[TM] NbNiSi2 (P4/nmm) (remark: doubtful: it includes the strain energy of another functional's geometry): formation energy per atom = -0.71 eV per atom
[r²SCAN] Be3N2 (P63/mmc): formation energy per atom = -1.19 eV per atom; vs observed: formation enthalpy = -571.1 kJ/mol (hexagonal, 298.15 K)
[r2SCAN+rVV10] C₁₁H₁₂N₂O₉ (P1̄, triclinic): formation energy per atom = -0.37 eV per atom
[SevenNet-0 (machine-learned potential)] Na₂Ca₂SbBi (P4mm, tetragonal): formation energy per atom = -0.62 eV per atom
[r²SCAN] Y₂AgIn₃ (Pmm2, orthorhombic): formation energy per atom = -0.54 eV per atom
[LDA] CrBiO₄ (C2/c, monoclinic) (remark: doubtful: it includes the strain energy of another functional's geometry): formation energy per atom = -1.74 eV per atom
[r²SCAN] Ba2OTe (P4/nmm): formation energy per atom = -2.49 eV per atom
[r²SCAN] CaAu₂Al (P6₃/mmc, hexagonal): formation energy per atom = -0.71 eV per atom